Simulation summary

crystal & space group & theory & remark & result \\
\hline
GaBAl3O8 & Cm & MACE-MPA-0 (machine-learned potential) & - & unit cell volume 259.9 Å³; number of formula units Z 2 \\
Cd$_{4}$Sb$_{2}$Se & I4/mmm, No. 139 & DFT (r2SCAN) & - & unit cell volume 413.9 Å³; number of formula units Z 2 \\
La2VMoN4 & P-6m2 & DFT-PBEsol & - & volume of the unit cell (Z = 1) 96.65 Å³ \\
RbMgSb & P4/nmm, No. 129 & hybrid DFT (HSE06) & - & cell volume V 205.0 Å³; number of atoms in the cell 6; volume per atom 34.17 Å³ \\
CsIr$_{4}$Al$_{3}$Ge & P4/nmm, No. 129 & DFT (r2SCAN) & - & volume of the unit cell 661.3 Å³; number of formula units Z 4; volume per atom 18.37 Å³ \\
Au$_{3}$Cu$_{5}$ & Cmmm, No. 65 & DFT (r2SCAN) & - & unit-cell volume 221.2 Å³; number of atoms in the cell 16; volume per atom 13.83 Å³ \\
Sc2HfIn3 & P4/mmm & DFT-PBEsol & - & conventional cell volume (6 atoms) 127.4 Å³ \\
CoPtCu2 & C2/m & EAM (force field) & - & volume of the conventional unit cell (8 atoms) 97.36 Å³ \\
CaZnGa$_{2}$ & R-3m, No. 166 & DFT (LDA) & - & cell volume (hexagonal axes) 231.5 Å³; number of atoms in the cell 12 \\
Ta$_{2}$MoZn & Fm-3m, No. 225 & DFT (LDA) & - & unit-cell volume 251.0 Å³; number of atoms in the cell 16; volume per atom 15.69 Å³ \\
MgCd$_{2}$Hg$_{2}$O$_{5}$ & P1, No. 1 & hybrid DFT (HSE06) & - & unit cell volume 157.6 Å³; number of formula units Z 1 \\
Ba3La & I4/mmm & MACE-MPA-0 (machine-learned potential) & - & unit cell volume 426.4 Å³; number of atoms in the cell 8; volume per atom 53.30 Å³ \\
Sr$_{2}$Ho$_{3}$Ir$_{4}$Ge$_{4}$Si$_{6}$ & P4/mbm, No. 127 & DFT (r2SCAN) & - & unit cell volume 721.2 Å³; number of formula units Z 2 \\
NaNiS2 & C2/c & DFT-PBEsol & - & volume of the unit cell 286.7 Å³; number of formula units Z 4 \\
RbYS$_{2}$ & R-3m, No. 166 & hybrid DFT (HSE06) & - & volume of the conventional unit cell (hexagonal axes) 328.3 Å³; number of atoms in the cell 12; volume per atom 27.36 Å³ \\
SrPdGe$_{2}$ & R-3m, No. 166 & DFT (r2SCAN) & - & conventional cell volume (hexagonal axes) 264.0 Å³; number of formula units Z 3; volume per atom 22.00 Å³ \\
zinc blende gallium(III) arsenide & F-43m, No. 216 & DFT-PBE & - & volume of the unit cell 189.9 Å³; number of formula units Z 4 \\
Rb$_{2}$ZnCl$_{2}$F$_{2}$ & I4/mmm, No. 139 & DFT (r2SCAN) & - & unit cell volume 302.8 Å³; number of atoms in the cell 14 \\
Fe$_{9}$Al$_{13}$Ge$_{2}$ & C2/m, No. 12 & DFT (r2SCAN) & - & volume of the conventional unit cell (48 atoms) 599.0 Å³ \\
CoPd5Pb2Bi2Se4 & P1 & DFT (r2SCAN) & - & cell volume 308.4 Å³; number of atoms in the cell 14 \\
YVS$_{4}$ & I4$_{1}$/a, No. 88 & DFT-PBEsol & - & unit cell volume (Z = 4) 502.2 Å³ \\
Na$_{2}$CuCl$_{3}$ & P-3m1, No. 164 & PET-OMAD-S (machine-learned potential) & - & volume of the conventional unit cell 116.8 Å³; number of atoms in the cell 6 \\
Fe$_{7}$Ni & Fm-3m, No. 225 & HSE12s & not the ground state & volume of the conventional unit cell (32 atoms) 413.6 Å³ \\
Sr$_{2}$Ir$_{4}$SbAs$_{3}$ & P-4m2, No. 115 & DFT (r2SCAN) & - & unit cell volume (10 atoms) 195.3 Å³ \\